Eliashberg theory (on r2SCAN's linear response, with PBEsol's spin-orbit correction) gives hexagonal C1 Sb1 Ti2 (space group P6₃/mmc, #194) a product λ⟨ω²⟩ of EPC constant and mean square phonon frequency in r2SCAN, with any SOC correction of 560 meV² and a logarithmic average phonon frequency ω_log of 20.2 meV.

Eliashberg theory (on r2SCAN's linear response, with PBEsol's spin-orbit correction) gives monoclinic C1 N1 Ta4 (space group C2/m, #12) a product λ⟨ω²⟩ of EPC constant and mean square phonon frequency in r2SCAN, with any SOC correction of 555 meV² and an ω_log (r2SCAN, with any SOC correction) of 20.8 meV.